crystal & symmetry & method & result \\
\hline
PdCuTlCl$_6$ & C2 & r2SCAN+rVV10 shifted to the HSE06 gap & refractive index at 589 nm (at 43° from a) 2.56; refractive index at 589 nm (along b) 2.72; refractive index at 589 nm (at 39° from c) 3.09 \\
MoCuO$_4$-III & P-1 & r2SCAN shifted to the HSE06 gap & refractive index at 589 nm (at 35° from c) 2.27; refractive index at 589 nm (at 26° from b) 2.59; refractive index at 589 nm (at 41° from a) 2.71 \\
Rb2PuCl6 & P63mc & r2SCAN+rVV10 shifted to the HSE06 gap & refractive index at 589 nm (across c) 1.81; refractive index at 589 nm (along c) 1.77 \\
PaCo$_2$K$_2$O$_6$ & P1 & r2SCAN+U shifted to the HSE06 gap & refractive index at 589 nm (perpendicular to the ab plane) 1.89; refractive index at 589 nm (along b) 2.10; refractive index at 589 nm (at 31° from a) 2.10 \\
C$_{18}$H$_{18}$Cu$_3$N$_{18}$Na$_2$O$_6$ & P-1 & r2SCAN+rVV10 shifted to the HSE06 gap & refractive index at 589 nm (at 50° from b) 1.61; refractive index at 589 nm (at 26° from a) 2.07; refractive index at 589 nm (at 30° from c) 2.27 \\
Li2BaV2O7 & R32 & r2SCAN shifted to the HSE06 gap & refractive index at 589 nm (across c) 1.80; refractive index at 589 nm (along c) 1.77 \\
Ni$_3$OF$_5$ & P1 & r2SCAN+U shifted to the HSE06 gap & refractive index at 589 nm (at 35° from a) 1.72; refractive index at 589 nm (at 34° from c) 1.72; refractive index at 589 nm (at 55° from b) 1.77 \\
SnNp$_2$Cs$_2$Se$_6$ & C2/m & r2SCAN+rVV10 shifted to the HSE06 gap & refractive index at 589 nm (perpendicular to the ab plane) 2.40; refractive index at 589 nm (along b) 2.63; refractive index at 589 nm (along a) 2.63 \\
NaBi(SO4)2 & P21/m & r2SCAN shifted to the HSE06 gap with spin–orbit coupling & refractive index at 589 nm (along b) 1.77; refractive index at 589 nm (at 40° from c) 1.81; refractive index at 589 nm (at 46° from a) 1.84 \\
InBa$_3$P$_3$ & Pnma & r2SCAN+rVV10 shifted to the HSE06 gap & refractive index at 589 nm (along a) 3.48; refractive index at 589 nm (along b) 3.29; refractive index at 589 nm (along c) 3.48 \\
PtK$_3$HS$_2$O$_6$Cl$_2$ & Cmc2$_1$ & r2SCAN shifted to the HSE06 gap & refractive index at 589 nm (along a) 1.83; refractive index at 589 nm (along b) 1.72; refractive index at 589 nm (along c) 1.71 \\
FePS & P2$_1$/c & r2SCAN shifted to the HSE06 gap & refractive index at 589 nm (along b) 4.06; refractive index at 589 nm (at 10° from c) 4.95; refractive index at 589 nm (nearly perpendicular to the bc plane) 5.08 \\
Al$_2$AuAgTe$_4$ & I-4 & r2SCAN+rVV10 shifted to the HSE06 gap & refractive index at 589 nm (across c) 3.40; refractive index at 589 nm (along c) 3.32 \\
PuZn$_3$Cs$_2$F$_{12}$ & R-3m & r2SCAN shifted to the HSE06 gap & refractive index at 589 nm (across c) 1.54; refractive index at 589 nm (along c) 1.51 \\
C$_6$H$_{10}$N$_4$O$_8$S$_2$Zn & P-1 & r2SCAN+rVV10 shifted to the HSE06 gap & refractive index at 589 nm (at 22° from a) 1.58; refractive index at 589 nm (at 58° from b) 1.75; refractive index at 589 nm (at 32° from b) 1.77 \\
VRbFrS$_3$ & C2/m & r2SCAN+rVV10 shifted to the HSE06 gap & refractive index at 589 nm (along b) 2.03; refractive index at 589 nm (at 12° from a) 2.27; refractive index at 589 nm (at 50° from c) 2.52 \\